DFT results

Formula  Symmetry  Functional  Net moment per formula unit [μB]
MgSbS2Cl  C2/m  r2SCAN+rVV10  0.00